Calculated properties

| Compound | Space group | System | Method | Result |
|---|---|---|---|---|
| MoPd3Pt4 | I4/mmm | - | r2SCAN | E_hull 21 meV/atom; cohesive energy 5.25 eV/atom; DOS at the Fermi level 0.85 per eV per atom; bare electronic specific heat coefficient γ 16.08 mJ/(mol K²); crystal density 16.42 g/cc; E_form (SOC) -0.161 eV/atom |
| Pu2ClF6 | Immm | - | r2SCAN+U | E_hull 25 meV/atom; DOS at the Fermi level 0.67 per eV per atom; bare electronic specific heat coefficient γ 14.13 mJ/(mol K²); crystal density 7.68 g/cc; N(EF) with SOC 0.71 per eV per atom |
| AuSn5Te4 | I4/mmm | - | r2SCAN+rVV10 | E_hull 63 meV/atom; cohesive energy 3.31 eV/atom; DOS at the Fermi level 0.28 per eV per atom; bare electronic specific heat coefficient γ 6.6 mJ/(mol K²); crystal density 7.35 g/cc; E_form (SOC) -0.180 eV/atom |
| monoclinic N3 Nb2 Ti1 | No. 8 | - | PBEsol+DMFT | Sommerfeld coefficient γ 10.146 mJ/(mol K²) |
| Zr4NbZn5 | P4/mmm | - | r2SCAN | E_hull 70 meV/atom; cohesive energy 3.90 eV/atom; DOS at the Fermi level 0.28 per eV per atom; bare electronic specific heat coefficient γ 6.6 mJ/(mol K²); crystal density 7.29 g/cc |
| hexagonal As2 Ca1 O6 | No. 193 | - | r2SCAN | entropy of lattice vibrations at 50 K 5.4 J/(mol K); entropy of lattice vibrations at 100 K 26.1 J/(mol K); entropy of lattice vibrations at 200 K 80.1 J/(mol K); entropy of lattice vibrations at 298 K 134.1 J/(mol K); entropy of lattice vibrations at 600 K 261.0 J/(mol K); entropy of lattice vibrations at 1000 K 368.1 J/(mol K) |
| orthorhombic Ca1 Pd1 Si1 | No. 62 | - | r2SCAN | E_hull 57 meV/atom; cohesive energy 4.39 eV/atom; DOS at the Fermi level 0.48 per eV per atom; bare electronic specific heat coefficient γ 3.42 mJ/(mol K²); crystal density 5.10 g/cc |
| orthorhombic Ge1 Ni8 Si1 Y2 | No. 71 | - | PBEsol+DMFT | Sommerfeld coefficient γ 22.97 mJ/(mol K²) |
| LaCo2B2C | I4/mmm | - | r2SCAN | E_hull 111 meV/atom; cohesive energy 5.85 eV/atom; DOS at the Fermi level 0.35 per eV per atom; bare electronic specific heat coefficient γ 4.98 mJ/(mol K²); crystal density 6.84 g/cc |
| cubic Cd4 F12 Na3 | No. 204 | - | r2SCAN | E_hull 47 meV/atom; cohesive energy 3.41 eV/atom; DOS at the Fermi level 0.40 per eV per atom; bare electronic specific heat coefficient γ 17.9 mJ/(mol K²); crystal density 4.31 g/cc |
| δ-Pd2Al3 | P-3m1 | - | r2SCAN | entropy of lattice vibrations at 50 K 8.0 J/(mol K); entropy of lattice vibrations at 100 K 37.5 J/(mol K); entropy of lattice vibrations at 200 K 95.5 J/(mol K); entropy of lattice vibrations at 298 K 139.0 J/(mol K); entropy of lattice vibrations at 600 K 221.5 J/(mol K); entropy of lattice vibrations at 1000 K 284.0 J/(mol K) |
| La2NiZn | Amm2 | -1.5% biaxial strain in the (001) plane | PBEsol+DMFT | Sommerfeld coefficient γ 10.876 mJ/(mol K²) |
| cubic In2 Li1 Rh1 | No. 225 | - | PBEsol | minimum optical phonon frequency ω_min at the Γ point (imaginary modes negative) 141.5 1/cm; direction-averaged CLTE at 300 K 15.13 ppm/K; mode-averaged Grüneisen parameter at T = 300 K 2.027; heat capacity Cp at 300 K 96.32 J/(mol K); S(298.15 K) 141.00 J/(mol K) |
| tetragonal Co4 Ge3 Ti1 | No. 139 | - | PBEsol+DMFT | Sommerfeld coefficient γ 48.520 mJ/(mol K²) |
| CsCl-type rhodium aluminide (RhAl) | - | uniaxially strained by -2% along [110] | PBEsol+DMFT | Sommerfeld coefficient γ 1.334 mJ/(mol K²) |
| tetragonal Al2 Mn1 Ni1 Rh2 Ti2 | No. 115 | - | r2SCAN | E_hull 0.0 meV/atom; cohesive energy 5.19 eV/atom; DOS at the Fermi level 0.36 per eV per atom; bare electronic specific heat coefficient γ 6.80 mJ/(mol K²); crystal density 7.35 g/cc |